Simulation summary

C4H12F4O2Te2Sn2 (space group P-1, #2); r²SCAN+D3(BJ); unit cell volume (26 atoms): 323.8 Å³; volume per atom: 12.45 Å³
LiMgVO4 (space group Cmcm, #63); revPBE+D3; volume of the conventional unit cell (28 atoms): 299.9 Å³; volume per atom: 10.71 Å³
Sr2Cu (space group Pnnm); r²SCAN; cell volume V: 241.7 Å³; number of atoms in the cell: 6
Co2NiAl (space group P4/mmm, #123); mBEEF; unit cell volume (Z = 1): 44.75 Å³
MgHgTe2 (space group I-42d); r²SCAN+rVV10; unit cell volume: 544.3 Å³; number of atoms in the cell: 16
zeta′-Ag2Ga; PET-OMat-S (machine-learned potential); cell volume: 156.1 Å³; number of atoms in the cell: 9
Co2Pd (space group P-3m1, #164); r²SCAN; volume of the unit cell (Z = 1): 37.25 Å³
B2O2S (space group Cm); r²SCAN+rVV10; unit cell volume: 448.2 Å³; number of formula units Z: 6; volume per atom: 14.94 Å³
Ba2LaPdO6 (space group Fm-3m); GGA-PBEsol; cell volume V: 612.8 Å³; number of formula units Z: 4
Y5AsSe4 (space group Immm, #71); HSE06; unit cell volume (Z = 2): 476.0 Å³
AcCuMgSe3 (space group P2_1/m, #11); r²SCAN; cell volume: 289.8 Å³; number of atoms in the cell: 12
ThCr2Si2-type LaCo2Si2 (space group I4/mmm); r²SCAN; volume of the unit cell (10 atoms): 162.1 Å³; volume per atom: 16.21 Å³
Mg4GeSn (space group R-3m, #166); GGA-PBEsol; conventional cell volume (hexagonal axes): 422.2 Å³; number of formula units Z: 3; volume per atom: 23.46 Å³
Mo3WS8 (space group Pmm2); GFN1-xTB (tight binding) (remark: doubtful: it relaxed to a cell whose proportions differ from the given one's by over 8%); unit cell volume: 210.9 Å³; number of atoms in the cell: 12
WSb2 (space group Pnnm, #58); GGA-PBEsol; cell volume V (6 atoms): 135.4 Å³
LaAgTi2O6 (space group P4/mmm, #123); MACE-MPA-0+D3(BJ) (machine-learned potential); conventional cell volume: 118.3 Å³; number of formula units Z: 1; volume per atom: 11.83 Å³
RbInO2 (space group R-3m, #166); r²SCAN; conventional cell volume (hexagonal axes): 186.1 Å³; number of formula units Z: 3
Zn6SeS5 (space group P31m, #157); r²SCAN; volume of the conventional unit cell (12 atoms): 240.7 Å³
NaLiScF5 (space group Cmc21); r²SCAN; unit cell volume (32 atoms): 443.5 Å³
GaAsO3 (space group P6_322, #182); r²SCAN+rVV10; cell volume (20 atoms): 261.2 Å³; volume per atom: 13.06 Å³
InGa4N4Sb (space group Cm, #8); PET-OMAD-S (machine-learned potential); unit cell volume: 291.6 Å³; number of atoms in the cell: 20; volume per atom: 14.58 Å³
ordered ZnS0.25Se0.75 (space group R3m, #160); PBE+U; unit cell volume (hexagonal axes): 535.5 Å³; number of atoms in the cell: 24
Sr2HfTiO6 (space group Fm-3m, #225); MACE-MPA-0 (machine-learned potential); cell volume V: 527.7 Å³; number of formula units Z: 4
Cd3ZnSTe3 (space group Amm2); GGA-PBEsol; cell volume V (16 atoms): 480.7 Å³
ordered SrZr0.5Ti0.5O3 (space group I4/m, #87); r²SCAN; unit cell volume: 258.0 Å³; number of atoms in the cell: 20
PbHg4Zn4Sn3O16 (space group P2, #3); r²SCAN; unit-cell volume (Z = 1): 373.0 Å³
CrFeAl4 (space group P4/mmm, #123); r²SCAN; volume of the unit cell: 80.04 Å³; number of atoms in the cell: 6; volume per atom: 13.34 Å³
ordered BSe0.5S0.5 (space group R-3m, #166); r²SCAN+rVV10; cell volume V (hexagonal axes): 359.8 Å³; number of atoms in the cell: 24
BaPd2Ag3 (space group P6/mmm, #191); r²SCAN; cell volume V (Z = 1): 126.1 Å³
SiO2 (silicon(IV) oxide) (space group Ibam, #72); PET-OMat-S (machine-learned potential); unit cell volume: 495.5 Å³; number of atoms in the cell: 36
ordered ZrSi0.5Ge0.5 (space group Immm, #71); GGA-PBE; cell volume: 151.2 Å³; number of atoms in the cell: 8
Pt2S3 (platinum sesquisulfide) (space group R-3m, #166); r²SCAN+rVV10; cell volume (hexagonal axes, 30 atoms): 540.3 Å³